| compound | symmetry | system | theory | remark | result |
|---|---|---|---|---|---|
| O5 Se1 V1 | C2/c | - | r2SCAN | - | energy above hull 124 meV/atom; cohesive energy 4.49 eV/atom; density 4.01 g/cm³ |
| Co2 F8 Sr1 Zn1 | P2/m | - | r²SCAN+U | - | shear modulus 28.0 GPa; Young's modulus 72.9 GPa; Poisson ratio 0.30; density 4.42 g/cm³; hydrostatic bulk modulus 56.1 GPa; universal anisotropy index 3.5 |
| Dy2 O1 S2 | P2₁/c | oxygen self-interstitial (Oᵢ) | HSE06 | 4f levels left out | transition level above valence band (+2/0) 0.51 eV; transition level below conduction band (+2/0) 3.03 eV; transition level above valence band (0/-2) 1.77 eV; transition level below conduction band (0/-2) 1.77 eV |
| chalcopyrite BeSiAs₂ | I4̄2d | missing beryllium atom (VBe), optimal growth conditions for forming the defect | r²SCAN with HSE06 band edges | - | formation energy with Fermi level in mid gap 1.61 eV |
| At2 Cs1 Fr1 | P4/mmm | -0.8% (001) biaxial strain | PBEsol | - | lowest optical phonon at the zone centre (negative if imaginary) 30.34 cm⁻¹; mean electronic relative permittivity 4.003; long-wavelength refractive index (mean over directions) 2.001; birefringence (extraordinary less ordinary index) 0.000 |
| Ba3Hf2O7 | I4/mmm | Hf on Ba's site, site 4e at 0 0 0.19 | r²SCAN with HSE06 band edges | further charges may be stable | unpaired electrons (charge +2) 0.00; unpaired electrons (charge +1) 1; unpaired electrons (charge 0) 0.00 |
| amorphous Si4O5N2 | - | Pt on Si's site, mean over sites | r2SCAN | the same calculation in HSE06 failed its lab check in oxides; a learned potential made the glass | transition level above valence band (+1/0) -0.17 eV; transition level above valence band (0/-1) 1.21 eV; transition level above valence band (-1/-2) 2.74 eV |
| Au2 Ni1 Zn3 | P4/mmm | - | r2SCAN | - | bulk modulus 145 GPa |
| PbC₁₀N₂H₈Br₂ | C2/m | p-type transport | HSE06 + SOC | - | highest power factor over relaxation time (600 K) 14 ×10¹⁰ W/(m K² s); highest power factor over relaxation time (900 K) 13 ×10¹⁰ W/(m K² s) |
| Ge5 Pt2 Y5 | C2/m | - | r2SCAN | - | absorption of a small sphere in water (400 to 700 nm) 16 μm²/μm³; absorption of a small sphere in water (700 to 1350 nm) 5.3 μm²/μm³ |
| FeCo2InC | P4/mmm | - | r2SCAN | - | interband ε2 (3 eV) 9.1; interband ε2 (5 eV) 11 |
| CrMnAs2 | P-3m1 | - | r²SCAN + SOC | - | orbital moments (spins along [4 −4 1], Cr) -0.013 μB; orbital moments (spins along [4 −4 1], Mn) 0.014 μB; orbital moments (spins along [4 −4 1], As) 0.003 μB; orbital moments (spins along [110], Cr) -0.013 μB; orbital moments (spins along [110], Mn) 0.015 μB; orbital moments (spins along [110], As) 0.003 μB |